Crystal; Space group; Method; Formation energy from the elements [eV per atom]; experiment
HfCd; No. 129; r2SCAN+rVV10; -0.10; -
Au4SnSb; P4mm; PBEsol; -0.06; -
AgFe8Ga7Te8O48; No. 149; HSE06; -1.31; -
La8Rh3Pt2; No. 12; r²SCAN; -0.76; -
cubic SiP2O7; No. 205; r²SCAN; -2.47; -
Cs3Y3ZrSe8; No. 166; r2SCAN+rVV10; -1.95; -
CuMg7Zn8Be15AlTe32; No. 111; r²SCAN; -0.58; -
Fe4HfSi3; P4/mmm; HSE06; -0.01; -
orthorhombic PdS2; -; PBE; -0.29; formation enthalpy = -19.4 kcal/mol (298 K)
SmPt3B; No. 99; r²SCAN; -1.00; -
Sr4Sc4In3Ga; No. 107; HSE06; -0.41; -
Rb2CaEuSb2; P-4m2; r2SCAN+rVV10; -0.95; -